First-principles data

| Formula | Symmetry | Functional | Result |
|---|---|---|---|
| FrGaP | No. 71 | r2SCAN+rVV10 | interband transition threshold 0.76 eV; solar absorptance of an opaque sample 76 %; visible transmittance T_vis at a film thickness of 10 nm 69 %; bandwidth of hyperbolic dispersion 0.05 eV; average interband dielectric loss factor ε″ over the 800–2500 nm band 2.4 |
| LuPu2O4 | No. 227 | r2SCAN+U | interband transition threshold 0.54 eV; solar absorptance of an opaque sample 78 %; visible transmittance T_vis at a film thickness of 10 nm 71 %; average interband dielectric loss factor ε″ over the 800–2500 nm band 4.4 |